{"formula": "C16H12CoN6S2", "sg": "C2/c", "case": "(110) surface, ending in S over H and CH2", "xc": "r2SCAN+rVV10", "occupied surface-state energy relative to the VBM [eV]": 0.17, "directionally averaged tensile surface stress [N/m]": 0.0}
{"formula": "LiV3O8", "sg": "P2_1/m", "xc": "r2SCAN", "E_form [eV/atom]": -2.50}
{"formula": "C4H2N5NaO", "sg": "P21/c", "xc": "r2SCAN+rVV10", "E_form [eV/atom]": -0.13}
{"formula": "ternary skutterudite Ge3Ir2S3", "sg": "R-3", "case": "vacancy on the S sublattice (V_{S}), Wyckoff position 18f (0.03, 0.19, 0.83), at the chemical potential limit most favorable to the defect", "xc": "r2SCAN with HSE06 band edges", "remark": "further charges may be stable", "defect formation energy ΔH_D,q (q = +2, E_F = E_V) [eV]": 2.66, "defect formation energy ΔH_D,q (q = +1, E_F = E_V) [eV]": 2.56, "defect formation energy ΔH_D,q (q = 0, E_F = E_V) [eV]": 2.48, "defect formation energy ΔH_D,q (q = -1, E_F = E_V) [eV]": 3.75}
{"formula": "InZr3F15", "sg": "R-3c", "xc": "r2SCAN", "average QTAIM atomic volume of In [Å³]": 11.1, "average QTAIM atomic volume of Zr [Å³]": 9.2, "average QTAIM atomic volume of F [Å³]": 13.1}
{"formula": "Sr2Cu2S3", "sg": "C2/m", "xc": "r2SCAN", "C46 [GPa]": -1.0}
{"formula": "LiNbO3-type ZnTiO3", "sg": "R3c", "case": "interstitial Ti", "xc": "HSE06", "trap level E_t − E_v (4+/3+) [eV]": 2.86, "trap depth E_c − E_t (4+/3+) [eV]": 1.71, "trap level E_t − E_v (3+/2+) [eV]": 3.35, "trap depth E_c − E_t (3+/2+) [eV]": 1.22}
{"formula": "amorphous (HfO2)0.81(SiO2)0.1(ZrO2)0.09", "xc": "r2SCAN+rVV10", "remark": "a learned potential made the glass; this method failed its lab check; its conductivities tend to be low", "AF thermal conductivity at 100 K [W/(m K)]": 0.400, "AF thermal conductivity at 150 K [W/(m K)]": 0.556, "AF thermal conductivity at 200 K [W/(m K)]": 0.674, "AF thermal conductivity at 250 K [W/(m K)]": 0.762, "AF thermal conductivity at 400 K [W/(m K)]": 0.903, "AF thermal conductivity at 500 K [W/(m K)]": 0.948}
{"formula": "Pd7GaP2Te2", "sg": "I4/mmm", "xc": "r2SCAN", "volume-normalized absorption cross section of a small nanosphere in water (400–700 nm) [μm²/μm³]": 16, "volume-normalized absorption cross section of a small nanosphere in water (700–1350 nm) [μm²/μm³]": 3.0}
{"formula": "Ni2InAs", "sg": "Pbcm", "xc": "r2SCAN", "E_form [eV/atom]": -0.26}
{"formula": "ScCo2RhC", "sg": "P4/mmm", "xc": "r2SCAN", "principal EFG component V_zz at the Sc site [×10²¹ V/m²]": 0.83, "η of the EFG at Sc": 0.00, "size of the Sc NMR quadrupolar coupling C_Q [MHz]": 4.40, "highest ν_NQR(Sc) [MHz]": 0.942, "principal EFG component V_zz at the Co site [×10²¹ V/m²]": -2.21, "η of the EFG at Co": 0.88}
{"formula": "YMnNiSi2", "sg": "I-4m2", "xc": "r2SCAN", "principal EFG component V_zz at the Ni site [×10²¹ V/m²]": 1.47, "η of the EFG at Ni": 0.00, "size of the Ni NMR quadrupolar coupling C_Q [MHz]": 5.75, "highest ν_NQR(Ni) [MHz]": 2.87, "principal EFG component V_zz at the Si site [×10²¹ V/m²]": -2.19, "η of the EFG at Si": 0.75}
{"formula": "AgSiP", "sg": "R3m", "xc": "r2SCAN", "remark": "signs depend on the cell's orientation", "piezoelectric strain coefficient d15 [pC/N]": -7.7, "piezoelectric strain coefficient d22 [pC/N]": 0.5, "piezoelectric strain coefficient d31 [pC/N]": -0.4, "piezoelectric strain coefficient d33 [pC/N]": 1.0}
{"formula": "YAl3C3", "sg": "P6_3/mmc", "xc": "r2SCAN+SOC", "remark": "The undoped crystal's own electrons and holes change the coefficient by 10 μV/K or more up to 10¹⁸ per cm³ at 300 K, up to 10¹⁹ at 600 K and up to 10²⁰ at 900 K, and the second set's often at heavier doping and lower temperature too. Those values, of which some even have their sign reversed, hang on the gap, and on giving electrons and holes the same relaxation time. r2SCAN usually makes a gap too narrow. HSE06 gives these bands a gap of 0.60 eV", "Seebeck coefficient S_a of the undoped material at 300 K [μV/K]": -375, "Seebeck coefficient S_a of the undoped material at 600 K [μV/K]": -266, "Seebeck coefficient S_a of the undoped material at 900 K [μV/K]": -217, "thermopower S (undoped, c direction, 300 K) [μV/K]": 300, "thermopower S (undoped, c direction, 600 K) [μV/K]": 177}
{"formula": "MgZn3TeS2Se", "sg": "Amm2", "xc": "AK13", "average high-frequency dielectric constant": 5.054, "mean long-wavelength refractive index": 2.248}
{"formula": "Ca2HfVO6", "sg": "P2_1/c", "xc": "r2SCAN+U", "energy above the convex hull [meV atom⁻¹]": 26, "mass density [g/cm3]": 5.74, "formation energy with SOC [eV/atom]": -3.317}
{"formula": "Ni2Pt6Ga", "sg": "P4_2/mnm", "xc": "r2SCAN", "DOS(E_F) [per eV per atom]": 0.68}
{"formula": "Cd5TeSe4", "sg": "P3m1", "xc": "r2SCAN+rVV10", "specific heat capacity at constant volume c_V (T = 298 K) [J/(g K)]": 0.240}
{"formula": "Sr4Zn2In", "sg": "R-3m", "xc": "r2SCAN", "remark": "metallic, and in good metals electrons carry most of the heat", "B/G": 1.60, "longitudinal elastic wave velocity (v_l) [km/s]": 3.09, "transverse elastic wave velocity v_t [km/s]": 1.80, "Debye velocity [km/s]": 2.00, "Debye characteristic temperature [K]": 182, "minimal lattice thermal conductivity (k_min) [W/(m K)]": 0.35}
{"formula": "TaWGe", "sg": "P-62m", "xc": "r2SCAN", "C11 [GPa]": 390, "C12 [GPa]": 182, "C13 [GPa]": 179, "C33 [GPa]": 338, "C44 [GPa]": 139}
{"formula": "Eu3Ga2", "sg": "C2/c", "xc": "r2SCAN", "C46 [GPa]": 1.1}
{"formula": "Ag5Au5Zn2", "sg": "C2/m", "xc": "r2SCAN", "C11 [GPa]": 144, "C12 [GPa]": 102, "C13 [GPa]": 117, "C22 [GPa]": 142, "C23 [GPa]": 116, "C33 [GPa]": 135}
{"formula": "fluorite-type LuH2", "sg": "Fm-3m", "xc": "AM05", "E_form [eV/atom]": -0.67, "measured": "formation enthalpy -49.5 kcal/mol (from dissociation pressures)"}
{"formula": "Na2AgPdO4", "sg": "P2/m", "xc": "r2SCAN", "m_h* along b [m_0]": 3.1, "hole effective mass at 7° from the normal to the ab plane [m_0]": 4.3, "m* of holes at 7° from the a-axis [m_0]": 15}
{"formula": "Ag2SiTe3", "sg": "Cc", "xc": "r2SCAN and r2SCAN+rVV10", "ε_inf": 10.8, "phonon contribution to the static permittivity": 1.97, "refractive index n": 3.28, "linear birefringence": 0.252, "reflectivity below the band gap": 0.284, "electronic dipole polarizability [Å³ per formula unit]": 32.6}
{"formula": "Rb2CaCe2S6", "sg": "C2/m", "xc": "r2SCAN+rVV10", "energy above the convex hull [meV atom⁻¹]": 46, "atomization energy per atom [eV/atom]": 4.81, "mass density [g/cm3]": 3.40}
{"formula": "PbZrO3", "sg": "R-3", "case": "for T = 300 K", "xc": "r2SCAN+rVV10", "size of cubic forces relative to harmonic forces in per cent for classical thermal motion": 16, "four-phonon scattering as a percentage of all scattering of heat-carrying phonons": 5, "percentage of lattice thermal conductivity from wave-like tunnelling": 6}
{"formula": "NiCmO3", "sg": "Pnma", "xc": "r2SCAN+U", "3d orbital population per Ni atom (occupied states)": 8.1, "E_F-referenced center of mass of the occupied Ni 3d partial DOS [eV]": -3.76, "number of electrons in occupied 6d states per curium atom": 1.2, "occupied Cm 6d band center relative to the Fermi level [eV]": -3.61, "number of electrons in occupied 5f states per curium atom": 7.1, "occupied Cm 5f band center relative to the Fermi level [eV]": -1.21}
{"formula": "HfZrSi2", "sg": "Pmn21", "xc": "r2SCAN", "E_form [eV/atom]": -0.92}
{"formula": "Sc4Sn2N", "sg": "I4/mmm", "xc": "r2SCAN", "volume [Å³/atom]": 20.4}
{"formula": "amorphous (Al2O3)0.418(HfO2)0.582", "xc": "r2SCAN+rVV10", "remark": "a learned potential made the glass", "mean Born effective charge of aluminum [e]": 2.93, "mean Born effective charge of hafnium [e]": 4.76, "mean Born effective charge of oxygen [e]": -2.16}
{"formula": "triclinic K2Mo4O13", "xc": "r2SCAN", "B/G": 2.10, "longitudinal elastic wave velocity (v_l) [km/s]": 3.54, "transverse elastic wave velocity v_t [km/s]": 1.91, "Debye velocity [km/s]": 2.13, "Debye characteristic temperature [K]": 257, "minimal lattice thermal conductivity (k_min) [W/(m K)]": 0.67}